Simulation summary

With SevenNet-0 (machine-learned potential), we obtain for NbP (I41md) a volume of the unit cell of 129.6 Å³ and a number of atoms in the cell of 8.

With r²SCAN+U, we obtain for Cs3Sr2NpO6 (C2/m) a volume of the unit cell of 483.6 Å³ and a number of formula units Z of 2.

With DFT (r2SCAN), we obtain for MnIn (P4/mmm) (remark: doubtful) a volume of the unit cell (Z = 1) of 37.26 Å³ and a volume per atom of 18.63 Å³.

Calculations on Sr2NiZnN (P4/mmm) with AM05 yield a volume of the unit cell (5 atoms) of 103.1 Å³ and a volume per atom of 20.62 Å³.

Calculations on Ti3VC2P2 (P-3m1) with DFT (r2SCAN) yield a volume of the unit cell of 194.5 Å³, a number of atoms in the cell of 16 and a volume per atom of 12.16 Å³.

Calculations on B2 sodium iodide with PET-OMat-S (machine-learned potential) yield a volume of the unit cell (2 atoms) of 67.17 Å³.

Calculations on rhombohedral barium bismuth oxide with DFT (r2SCAN) yield a volume of the unit cell (hexagonal axes) of 497.4 Å³, a number of formula units Z of 6 and a volume per atom of 16.58 Å³.

With DFT (PBEsol), we obtain for V3Ag (Pm-3m) a volume of the unit cell of 55.81 Å³, a number of atoms in the cell of 4 and a volume per atom of 13.95 Å³.

Calculations on Cu2NiO4 (C2/c) with r²SCAN+U yield a volume of the unit cell of 271.6 Å³ and a number of formula units Z of 4.

Calculations on Ni3Sn (I4/mmm) with PET-OMat-S (machine-learned potential) yield a volume of the unit cell of 103.4 Å³ and a number of atoms in the cell of 8.

With hybrid DFT (HSE06), we obtain for Cs2Zn3O4 (Ibam) a volume of the unit cell of 625.0 Å³ and a number of formula units Z of 4.

Calculations on KGaCl2Br2 (C2/m) with DFT-LDA yield a volume of the unit cell of 303.5 Å³, a number of atoms in the cell of 12 and a volume per atom of 25.29 Å³.

With MACE-MPA-0 (machine-learned potential), we obtain for Hf4NiPd7Pb4 (P-43m) a volume of the unit cell (16 atoms) of 295.3 Å³ and a volume per atom of 18.45 Å³.

With DFT (PBEsol), we obtain for Co2BeGa (Fm-3m) a volume of the unit cell (Z = 4) of 161.2 Å³.

With PET-OMat-S (machine-learned potential), we obtain for Zr2AlC MAX phase (P6_3/mmc) a volume of the unit cell of 139.1 Å³ and a number of atoms in the cell of 8.

Calculations on Ti2ZrC3 (P-3m1) with DFT (PBEsol) yield a volume of the unit cell (6 atoms) of 65.09 Å³ and a volume per atom of 10.85 Å³.

With DFT (PBEsol), we obtain for Cr2PtPdNi2 (P4/mmm) (remark: not the ground state; doubtful) a volume of the unit cell (Z = 1) of 73.02 Å³ and a volume per atom of 12.17 Å³.

Calculations on InSnTe2 (R-3m) with rev-vdW-DF2 yield a volume of the unit cell (hexagonal axes, Z = 3) of 376.3 Å³.

Calculations on HgMg2SeTe2 (C222) with DFT (r2SCAN) yield a volume of the unit cell (Z = 2) of 340.9 Å³.

Calculations on TlSc(SO4)2 (P-3m1) with DFT (r2SCAN) yield a volume of the unit cell of 191.0 Å³ and a number of atoms in the cell of 12.

With DFT (r2SCAN), we obtain for Ga2PSb (P3m1) a volume of the unit cell (4 atoms) of 97.54 Å³.

Calculations on Lu2In3Ga3 (Pmm2) with WC yield a volume of the unit cell of 165.6 Å³ and a number of formula units Z of 1.

Calculations on Au5Ga2SnPb (Cm) with hybrid DFT (HSE06) yield a volume of the unit cell (18 atoms) of 374.4 Å³.

Calculations on Al5P2As2Sb (I-4m2) with GFN1-xTB (tight binding) yield a volume of the unit cell (20 atoms) of 441.6 Å³.

With DFT (PBEsol), we obtain for MgV4GaC2 (P-6m2) a volume of the unit cell (8 atoms) of 98.23 Å³ and a volume per atom of 12.28 Å³.

With SOGGA, we obtain for Sc4BiTe2Se (I4/mmm) a volume of the unit cell (Z = 2) of 376.9 Å³.

Calculations on Cs2SrCaBr6 (P21/c) with DFT (r2SCAN) yield a volume of the unit cell of 780.2 Å³, a number of atoms in the cell of 20 and a volume per atom of 39.01 Å³.

With hybrid DFT (HSE06), we obtain for InLiSn (F-43m) a volume of the unit cell of 272.7 Å³ and a number of atoms in the cell of 12.

With DFT (PBEsol), we obtain for Ag2LuGaSe2Te2 (C2) a volume of the unit cell of 461.9 Å³ and a number of formula units Z of 2.

Calculations on Ag3Bi (Pm-3m) with PET-OMAD-S (machine-learned potential) yield a volume of the unit cell (Z = 1) of 78.38 Å³.

Calculations on Y10RuAg3 (P6_3/mmc) with DFT (r2SCAN) yield a volume of the unit cell of 759.4 Å³, a number of atoms in the cell of 28 and a volume per atom of 27.12 Å³.

Calculations on AlTaWO7 (P1) with r²SCAN+rVV10 yield a volume of the unit cell (Z = 2) of 214.6 Å³.